According to r²SCAN, tetragonal Cu2BeSnS4 in #121 (temperature: 600 K) has a frequency below which heat is carried (50%) of 39 cm-1 and a frequency below which heat is carried (90%) of 74 cm-1.
At the r²SCAN level, Li2AlO(BO3) in P21/c (at 600 K) shows a frequency below which heat is carried (50%) of 73 cm-1 and a frequency below which heat is carried (90%) of 201 cm-1.
At the r2SCAN+rVV10 level, monoclinic Ba4TeSeS2 in #10 (temperature: 600 K) shows a frequency below which heat is carried (50%) of 36 cm-1 and a frequency below which heat is carried (90%) of 82 cm-1.
At the r2SCAN+rVV10 level, rock-salt BaS in Fm-3m (at 600 K) shows a frequency below which heat is carried (50%) of 36 cm-1 and a frequency below which heat is carried (90%) of 93 cm-1.